DFT results

Formula; Space group; Functional; Result
Heusler MnNi2Sb; Fm-3m; PET-OMat-S (machine-learned potential); "conventional cell volume 221.6 Å³; number of formula units Z 4; volume per atom 13.85 Å³"
Ca3Gd2In2Sb6; Pbam; PBE+U; conventional cell volume (Z = 2) 788.8 Å³
Sc2InC; P63/mmc; r2SCAN; cell volume V (8 atoms) 148.5 Å³
Ag2SiS3; Cmc21; r2SCAN; conventional cell volume (24 atoms) 511.4 Å³
GeZrO3; Pm-3m; r2SCAN; unit cell volume (5 atoms) 69.35 Å³
LiNi2Si; Fm-3m; HSE06; "volume of the unit cell 164.9 Å³; number of atoms in the cell 16"
PbHg2O4; Pbam; HSE06; conventional cell volume (14 atoms) 206.1 Å³
barium digermanide (BaGe2); P-3m1; HSE06; "volume of the conventional unit cell 83.42 Å³; number of formula units Z 1; volume per atom 27.81 Å³"
Ta3W2Mo2; P-1; r2SCAN; "unit cell volume 116.1 Å³; number of formula units Z 1; volume per atom 16.59 Å³"
Zr4Co2Cd2In3; P2/m; r2SCAN; "cell volume V (11 atoms) 221.8 Å³; volume per atom 20.16 Å³"
CoPtNi3Al3; Amm2; r2SCAN; unit-cell volume (16 atoms) 191.5 Å³
RuRh4; R-3m; r2SCAN; "volume of the conventional unit cell (hexagonal axes) 205.1 Å³; number of formula units Z 3"
TiTa2NbS8; P2/m; r2SCAN+D3(BJ)-ATM; "unit cell volume 234.1 Å³; number of formula units Z 1"
IrSn2Pb2; Pnc2; PBEsol; unit cell volume (Z = 2) 242.7 Å³
K2TaNbO6; Imm2; r2SCAN; "cell volume 257.4 Å³; number of formula units Z 2; volume per atom 12.87 Å³"
TiS2I2; C2/m; rVV10; cell volume (20 atoms) 581.8 Å³